DFT results

## As1 B5 P2 Sb2 (No. 160)
PET-OMat-S (machine-learned potential) results
volume of the conventional unit cell (hexagonal axes, 30 atoms): 444.4 Å³

## CsCl-type CoZr
LDA results
remark: not the ground state
volume of the conventional unit cell: 29.92 Å³
number of formula units Z: 1

## In1 Pd1 U1 (No. 189)
r2SCAN results
volume of the conventional unit cell: 202.5 Å³
number of formula units Z: 3

## S4 V1 W1 (No. 187)
PBE+D3(BJ) results
volume of the conventional unit cell (6 atoms): 101.7 Å³